Calculated properties

Q: What does DFT (LDA) give for Nb2NiAl8 (P4/mmm)?
A: The unit-cell volume (Z = 1) is 165.1 Å³.

Task: estimate the PET-OMAD-S (machine-learned potential) result for Zr<sub>4</sub>V<sub>4</sub>SiGe<sub>3</sub> (Pm).
Answer: unit-cell volume 195.5 Å³, number of atoms in the cell 12 and volume per atom 16.29 Å³

Task: estimate the DFT-PBE result for K<sub>2</sub>S (potassium sulfide) (Fm-3m).
Answer: unit-cell volume 415.5 Å³ and number of atoms in the cell 12

Q: What does DFT-r2SCAN give for LaFeSi<sub>3</sub> (I4mm)?
A: The unit-cell volume (Z = 2) is 169.3 Å³.

Task: estimate the DFT-PBEsol result for RbCO<sub>3</sub> (R-3c).
Answer: unit-cell volume (hexagonal axes) 601.2 Å³, number of atoms in the cell 30 and volume per atom 20.04 Å³

Q: What does LDA+U give for Cs<sub>5</sub>CoSO<sub>2</sub> (P4/mmm)?
A: The unit-cell volume (9 atoms) is 291.6 Å³.

Task: estimate the DFT-r2SCAN result for SrBe(OH)<sub>4</sub> (P2<sub>1</sub>).
Answer: unit-cell volume 177.8 Å³, number of formula units Z 2 and volume per atom 8.890 Å³

Q: What does DFT (LDA) give for LuThPt<sub>2</sub> (Pmmn)?
A: The unit-cell volume (8 atoms) is 173.3 Å³ and the volume per atom is 21.66 Å³.

Q: What does DFT (LDA) give for trigonal S1 Se1 Sn3 Te1 (P3m1)?
A: The unit-cell volume is 156.1 Å³ and the number of formula units Z is 1.

Q: What does PET-OMAD-S (machine-learned potential) give for Hf<sub>3</sub>ZrIr<sub>4</sub>As<sub>4</sub> (P-43m)?
A: The unit-cell volume (12 atoms) is 225.2 Å³.

Task: estimate the DFT-r2SCAN result for V<sub>3</sub>Se<sub>3</sub>S (Cm).
Answer: unit-cell volume 268.5 Å³ and number of atoms in the cell 14

Task: estimate the MACE-MPA-0 (machine-learned potential) result for 2H-silver indium oxide.
Answer: unit-cell volume 124.6 Å³ and number of formula units Z 2